{"compound": "SrMgSi", "space_group": "P-6m2", "method": "PBEsol", "heat of formation [eV/atom]": -0.26}
{"compound": "Na3HoCl6", "space_group": "P21/c", "method": "r2SCAN+rVV10", "heat of formation [eV/atom]": -2.37}
{"compound": "tetragonal perovskite rubidium calcium fluoride", "method": "HSE06", "heat of formation [eV/atom]": -3.57}
{"compound": "ScSbO4", "space_group": "Cmmm", "method": "r²SCAN", "heat of formation [eV/atom]": -2.55}